We ran r2SCAN on LaMoN3 [P31c] and found that its magnetic moment is 0.00 μB/formula unit. When monoclinic Br3H3NP [Cm] is calculated with r²SCAN+D3, the magnetic moment is 0.00 μB/formula unit. When hexagonal CaHfS2 [P6_3/mmc] is calculated with r2SCAN, the magnetic moment is 0.00 μB/formula unit. We ran r2SCAN on orthorhombic CoRhY2 [Amm2] and found that its magnetic moment is 0.00 μB/formula unit.